First-principles data

Formula	Space group	Functional	Result
tetragonal GdMn4In4Al4 intermetallic	I4/mmm	PBE+U	cell volume V (Z = 2) 461.5 Å³
CaPt3O6	Cmmm	r2SCAN meta-GGA	cell volume V (Z = 2) 237.6 Å³
TiNb3Li4	Im-3m	SevenNet-0 (machine-learned potential)	cell volume V 237.8 Å³; number of atoms in the cell 16
tetragonal Eu2ZnGe2OS6	P-42_1m	r2SCANh	cell volume V (24 atoms) 542.4 Å³
InGa5P3Sb3	P3m1	DFT (PBEsol)	cell volume V 301.0 Å³; number of atoms in the cell 12
CsKPdH2	R3m	AM05	cell volume V (hexagonal axes) 437.0 Å³; number of formula units Z 3
orthorhombic IrZn2 intermetallic	Pnma	r2SCAN meta-GGA	cell volume V 163.9 Å³; number of atoms in the cell 12
trigonal zirconium carbide (Zr6C)	P-31m	HSE06 hybrid DFT	cell volume V 148.4 Å³; number of atoms in the cell 7
monoclinic Ca2UP2O10	C2/m	r2SCAN meta-GGA	cell volume V (Z = 2) 385.8 Å³
SnSi5C6	Cm	SevenNet-l3i5 (machine-learned potential)	cell volume V 271.9 Å³; number of formula units Z 2
orthorhombic lanthanum platinum tin silicide (LaPtSnSi)	Cmcm	HSE06 hybrid DFT	cell volume V (16 atoms) 357.4 Å³
rhombohedral Mg2SnBi4 intermetallic	R3m	r2SCAN meta-GGA	cell volume V (hexagonal axes) 665.5 Å³; number of atoms in the cell 21
orthorhombic PtGeTe	Pca2_1	r2SCAN+rVV10	cell volume V 247.6 Å³; number of formula units Z 4
CaWO4	I41/a	DFT (PBEsol)	cell volume V 307.0 Å³; number of atoms in the cell 24
orthorhombic yttrium scandium indium nitride (Y2ScInN4)	Pmmm	DFT (PBEsol)	cell volume V 105.3 Å³; number of formula units Z 1
trigonal ordered HgS0.75Se0.25	P3m1	TPSS	cell volume V 224.2 Å³; number of atoms in the cell 8
monoclinic yttrium scandium nitride (YScN2)	Cm	DFT-LDA	cell volume V (Z = 6) 298.3 Å³
monoclinic GaSiP	Cm	r2SCAN+D4	cell volume V 239.9 Å³; number of formula units Z 4
fluorite TiO2	-	SCAN	cell volume V 110.3 Å³; number of atoms in the cell 12
orthorhombic Ga2Al3N4As	Imm2	DFT (PBEsol)	cell volume V 254.7 Å³; number of atoms in the cell 20; volume per atom 12.74 Å³
monoclinic Ga3Al3N5Sb	Cm	DFT (PBEsol)	cell volume V (24 atoms) 319.0 Å³
monoclinic cobalt silicide (Co3Si4)	C2/m	r2SCAN meta-GGA	cell volume V 172.6 Å³; number of atoms in the cell 14
rock-salt InN	-	MACE-MPA-0 (machine-learned potential)	cell volume V (Z = 4) 103.4 Å³; volume per atom 12.93 Å³
Ti4C3N	R-3m	SevenNet-l3i5 (machine-learned potential)	cell volume V (hexagonal axes, Z = 3) 241.0 Å³
trigonal InBP2	P3m1	DFT (PBE)	cell volume V (4 atoms) 73.38 Å³
ZrPd2Au	I4/mmm	r2SCAN meta-GGA	cell volume V (Z = 2) 133.7 Å³
trigonal Nb3Si5C8	P3m1	optPBE-vdW	cell volume V (Z = 1) 193.2 Å³; volume per atom 12.07 Å³
cubic ordered Zn0.25Cd0.75S	P-43m	DFT (PBEsol)	cell volume V 185.7 Å³; number of atoms in the cell 8; volume per atom 23.21 Å³
NbRh2	Cmmm	r2SCAN meta-GGA	cell volume V 179.2 Å³; number of atoms in the cell 12; volume per atom 14.93 Å³
monoclinic sodium protactinium sulfide (Na3PaS4)	P2/c	r2SCAN meta-GGA	cell volume V 369.4 Å³; number of formula units Z 2
monoclinic In2Al3Ga3P6Sb2	Cm	r2SCAN meta-GGA	cell volume V 760.5 Å³; number of atoms in the cell 32; volume per atom 23.77 Å³
Mn3Se4	Fd-3m	r2SCAN meta-GGA	cell volume V (56 atoms) 1256 Å³